Computed values

When potarite (PdHg) [P4/mmm] (+3% shear strain between [100] and [001]) is calculated with rSCAN, the density of states N(E) averaged over approximately E_F ± 0.2 eV is 0.262 states/eV per atom and the average electron speed at the Fermi level is 10.16 10⁵ m/s.